K4Be3O5 [C2/c] by r2SCAN meta-GGA -> theoretical least direct gap 3.98 eV
Rb3Pm2HoTe6 [C2/m] by r²SCAN+rVV10 -> volume 37.7 Å³ per atom
WNi2Cu [P4/mmm] by r2SCAN meta-GGA -> density of states within about 0.2 eV of the Fermi level 0.519 states/eV per atom, mean Fermi velocity 4.571 10⁵ m/s
Sr6Sb3O2 [I4/mmm] by r²SCAN+rVV10 -> states at Fermi level with spin-orbit coupling 0.42 per eV per atom
Rh4Zn3As [P4/mmm] by r²SCAN+rVV10 -> energy of formation -0.49 eV per atom
Al3NP2 [P63mc] by r2SCAN meta-GGA -> lowest optical phonon at the zone centre (negative if imaginary) 65.01 cm⁻¹
C4H8Cl2N8Zn [P-1] by r²SCAN+rVV10 -> electron mass (at 3° from a) 1.8 m_e, electron mass (at 4° from the normal to the ac plane) 9.9 m_e
Ca2Rh3Si [R-3m], (0001) slab by r2SCAN meta-GGA -> surface energy 1.36 J/m²
Ti4SnC2Se [P-6m2], (11-20) slab, 8.0 Å film by HSE06 hybrid DFT (remark: doubtful: it includes the strain energy of another functional's geometry) -> surface energy 2.06 J/m²
KEu2MoO6 [C2/m] by r2SCAN meta-GGA -> resistivity times mean free path along worst axis 207 ×10⁻¹⁶ Ω m², spin polarisation of current 100 %
La2RhIrGe4 [Amm2] by r2SCAN meta-GGA -> interband ε2 (0.5 eV) 40, interband ε2 (0.75 eV) 28, interband ε2 (1 eV) 21, interband ε2 (1.25 eV) 19, interband ε2 (1.5 eV) 17, interband ε2 (2 eV) 14
Co3Cr3Te2O16 [Cm] by HSE06 hybrid DFT -> sizes of the largest moments within atomic spheres (Cr) 2.19 μB, sizes of the largest moments within atomic spheres (O) 0.29 μB